DFT results

[r2SCAN with HSE06 band edges] sinoite (disilicon dinitride oxide), N on the Si site (N(Si)), in the growth that favours it most: defect formation energy at mid-gap = 10.38 eV
[r2SCAN with spin–orbit coupling] BeCdSn₂As₄ (space group I4̄), positive charge carriers (holes) (remark: The undoped crystal's own electrons and holes change the coefficient by 10 μV/K or more up to 10¹⁸ per cm³ at 600 K and up to 10¹⁹ at 900 K, and the second set's often at heavier doping and lower temperature too. Those values, of which some even have their sign reversed, hang on the gap, and on giving electrons and holes the same relaxation time. r2SCAN usually makes a gap too narrow. HSE06 gives these bands a gap of 0.77 eV): Seebeck coefficient at 900 K and a carrier concentration of 1e+18 cm⁻³ = -23 uV/K, Seebeck coefficient at 900 K and a carrier concentration of 1e+19 cm⁻³ = 370 uV/K, Seebeck coefficient at 900 K and a carrier concentration of 1e+20 cm⁻³ = 242 uV/K, Seebeck coefficient at 900 K and a carrier concentration of 1e+21 cm⁻³ = 109 uV/K
[DFT (PBEsol)] La₂TaNbS₈ (space group C2): Θ_D (elastic) = 282.8 K
[r2SCAN+rVV10] CsRb₂Sb₂Br₉ (space group P3̄m1): energy above the convex hull = 9 meV/atom, cohesive energy E_c = 2.83 eV atom⁻¹, crystallographic density D_x = 4.18 g/cc, formation enthalpy with spin-orbit coupling = -1.293 eV atom⁻¹
[r2SCAN meta-GGA] LaRh₂P₂ (space group P4/nmm), (100) surface plane, LaRh₂P₂-terminated, with LaRh₂P₂ beneath: surface energy per unit area = 1.0 J m-2
[HSE06 hybrid DFT] CoTiF₆ (space group Fm3̄m), on the lattice of MnTiF6: maximum local spin moment = 2.808 Bohr magnetons
[HSE06 hybrid DFT] Ba₄TiN₄ (space group P1̄), S on the N site (S(N)), site 2i at 0.08 0.64 0.14: (0/+1) charge transition level above the VBM = 1.26 eV, donor ionization energy (0/+1) = 0.41 eV
[r2SCAN meta-GGA] post-perovskite calcium stannate: Fröhlich polaron constant α of conduction electrons = 1.46, E_b (electron polaron) = 105 meV, polaron mass for electrons = 0.46 mₑ, effective LO phonon energy ħω_LO = 71 meV